| compound | symmetry | system | functional | remark | result | expt. |
|---|---|---|---|---|---|---|
| SnS₂ | R3̄m, No. 166 | Al(Sn) center, 6c site (0, 0, 0.44) | HSE06 | further charges may be stable | transition level (1+/1-) above E_v 0.63 eV; transition level (1+/1-) below E_c 1.63 eV | - |
| beta-Ge₃N₄ | P6₃/m, No. 176 | C(N) center, site multiplicity 6, Wyckoff letter h, frac. coords 0.33 0.3 0.25 | HSE06 | - | acceptor level (0/1-) above E_v 1.83 eV; acceptor level (0/1-) below E_c 1.87 eV | - |
| Na₃NdSc₂Te₆ | C2/m, No. 12 | V(Na) center, site at 0 0 0, multiplicity 2, Wyckoff letter a | DD-RSH-CAM | 4f levels left out | acceptor level (0/1-) above E_v 0.02 eV; acceptor level (0/1-) below E_c 1.79 eV | - |
| YCuOSe | P4/nmm, No. 129 | vanadium-for-Cu substitution | r²SCAN with HSE06 band edges | - | donor level (1+/0) above E_v 1.45 eV; donor level (1+/0) below E_c 0.98 eV; acceptor level (0/1-) above E_v 1.87 eV; acceptor level (0/1-) below E_c 0.55 eV | - |
| AgCuCdSiTe₄ | I4̄, No. 82 | F(Te) center | DD-RSH-CAM | - | donor level (1+/0) above E_v 1.37 eV; donor level (1+/0) below E_c 0.01 eV | - |
| C₁₅H₁₃F | Cc, No. 9 | O(F) center | HSE06 | - | acceptor level (0/1-) above E_v 2.54 eV; acceptor level (0/1-) below E_c 1.68 eV | - |
| 3C-SiC | - | Al(Si) center | HSE06 | Al_Si(0) may not be converged | acceptor level (0/1-) above E_v 0.24 eV; acceptor level (0/1-) below E_c 1.99 eV | SiC (3C, F-43m): defect level above the valence band = 257 meV, or 0.257 eV (for Al, acceptor, Si site, photoluminescence), defect level above the valence band = 250 meV (for Al, acceptor, approximate value) |
| Sr3W2O9 | C2/c | Nb on W's site | r²SCAN with HSE06 band edges | further charges may be stable | acceptor level (0/1-) above E_v 0.98 eV; acceptor level (0/1-) below E_c 3.32 eV | - |
| Ba₂GeP₂ | P2₁/c, No. 14 | Hᵢ center | r²SCAN+rVV10 with HSE06 band edges | further charges may be stable | transition level (1+/1-) above E_v 0.65 eV; transition level (1+/1-) below E_c 0.29 eV | - |
| AlSiO₃ | P3̄1m, No. 162 | C(O) center | r²SCAN with HSE06 band edges | - | double donor level (2+/1+) above E_v 0.56 eV; double donor level (2+/1+) below E_c 6.25 eV; donor level (1+/0) above E_v 1.63 eV; donor level (1+/0) below E_c 5.18 eV; acceptor level (0/1-) above E_v 2.44 eV; acceptor level (0/1-) below E_c 4.37 eV | - |
| BiAl₂Se₄ | P4/nnc, No. 126 | I(Se) center | r²SCAN+rVV10 with HSE06 band edges | - | donor level (1+/0) above E_v 2.25 eV; donor level (1+/0) below E_c 0.77 eV | - |
| CdZnTe₂ | P3m1, No. 156 | Hᵢ center | HSE06 | - | transition level (1+/1-) above E_v 1.04 eV; transition level (1+/1-) below E_c 0.65 eV | - |
| GaSe₂ | P1, No. 1 | O(Se) center, site at 0.84 0.42 0.97, multiplicity 1, Wyckoff letter a | r²SCAN+rVV10 with HSE06 band edges | - | acceptor level (0/1-) above E_v 1.23 eV; acceptor level (0/1-) below E_c 0.37 eV | - |
| glassy Nb₂O₅ | - | Naᵢ center, site-averaged | HSE06 | this method failed its lab check; a learned potential made the glass; the carrier often lies away from the defect | donor level (1+/0) above E_v 3.91 eV; donor level (1+/0) below E_c 0.40 eV | - |
| Dy₃CuGeSe₇ | P6₃, No. 173 | V(Dy) center | HSE06 | 4f levels left out | triple acceptor level (2-/3-) above E_v 0.86 eV; triple acceptor level (2-/3-) below E_c 1.18 eV | - |
| LaSi₂P₆ | Cmc2₁, No. 36 | V(La) center, site at 0 0.31 0.98, multiplicity 4, Wyckoff letter a | r²SCAN with HSE06 band edges | further charges may be stable | transition level (0/3-) above E_v 1.06 eV; transition level (0/3-) below E_c 0.40 eV | - |
| Al₄SnSe₇ | Pc, No. 7 | Se(Al) center, site at 0 0.06 0, multiplicity 2, Wyckoff letter a | r²SCAN+rVV10 with HSE06 band edges | - | triple donor level (3+/2+) above E_v 0.09 eV; triple donor level (3+/2+) below E_c 3.12 eV; double donor level (2+/1+) above E_v 0.16 eV; double donor level (2+/1+) below E_c 3.05 eV; acceptor level (0/1-) above E_v 1.44 eV; acceptor level (0/1-) below E_c 1.77 eV | - |
| double perovskite Sr₂InTaO₆ | - | N(O) center, at (0.26, 0.71, 0.04) on a 4e lattice site | DD-RSH-CAM | further charges may be stable | triple donor level (3+/2+) above E_v 1.73 eV; triple donor level (3+/2+) below E_c 5.51 eV; transition level (2+/0) above E_v 2.77 eV; transition level (2+/0) below E_c 4.47 eV; acceptor level (0/1-) above E_v 3.06 eV; acceptor level (0/1-) below E_c 4.18 eV | - |
| ZrSiO4 | I41/amd | P on Si's site next to interstitial H | HSE06 | - | transition level (2+/0) above E_v 4.27 eV; transition level (2+/0) below E_c 2.18 eV; transition level (0/2-) above E_v 5.82 eV; transition level (0/2-) below E_c 0.63 eV | - |
| CuGa2AsSe2 | I-4m2 | Dy on Cu's site | HSE06 | further charges may be stable; 4f levels left out | double donor level (2+/1+) above E_v 0.85 eV; double donor level (2+/1+) below E_c 0.03 eV; donor level (1+/0) above E_v 0.89 eV; donor level (1+/0) below E_c 0.00 eV | - |
| CaH₂P₂O₇ | C2/c, No. 15 | Cl(O) center, crystallographic site 8f, atomic coordinates (0.19, 0.17, 0.17) | HSE06 | - | transition level (1+/1-) above E_v 4.45 eV; transition level (1+/1-) below E_c 3.25 eV | - |
| Cd₂Ge₂As₃P | C2, No. 5 | Hᵢ center | r²SCAN+rVV10 with HSE06 band edges | - | donor level (1+/0) above E_v 0.81 eV; donor level (1+/0) below E_c 0.00 eV | - |
| scheelite-type KTcO₄ | - | Kᵢ center | r²SCAN with HSE06 band edges | further charges may be stable | donor level (1+/0) above E_v 3.05 eV; donor level (1+/0) below E_c 1.72 eV | - |
| In₂TeO₆ | P321, No. 150 | V(In) center, Wyckoff 3f, x = 0.71, y = 0, z = 0.5 | HSE06 | - | triple acceptor level (2-/3-) above E_v 2.19 eV; triple acceptor level (2-/3-) below E_c 0.90 eV | - |